DFT results

| compound | space group | system | method | remark | average volume per atom [Å³ per atom] |
|---|---|---|---|---|---|
| NpPt2Ge2 | I4/mmm | - | BEEF-vdW | not the ground state | 19 |
| Zr2AuIn | I4/mmm | - | r²SCAN | - | 21 |
| Mn2FePtNi8 | Cm | +1.6% biaxial strain in the (100) plane | PET-OMat-S (machine-learned potential) | - | 12 |
| CsZnF3 | P63/mmc | - | r²SCAN | - | 18 |
| Ta3Mo2Pd | P4/mmm | - | r²SCAN | - | 17 |
| Nb6RhSb | Pm-3 | - | r²SCAN | - | 18 |
| Zr2VPtN | P4/mmm | - | r²SCAN | - | 16 |
| Cd4Bi2O | I4/mmm | - | vdW-DF3-opt1 | - | 24 |
| Na2SiC2O4F6 | P-3m1 | - | r2SCAN+rVV10 | - | 17 |
| Mg2Zn4Se5Te | P3m1 | - | r2SCAN+SOC | - | 25 |
| Li2Ga2SeTe3 | C2 | - | r²SCAN | - | 28 |
| TaFeRhPt | Pmmm | - | r²SCAN | - | 14 |
| Zr3ZnGa3Ge2 | P-62m | - | r²SCAN | - | 17 |
| LuInSc2Tl4Se8 | C2/m | - | PBEsol | - | 26 |
| Au2Sb3Xe2F19 | P-1 | - | r2SCAN+rVV10 | - | 17 |
| BeHg4SSe4 | R3m | - | HSE06 | - | 26 |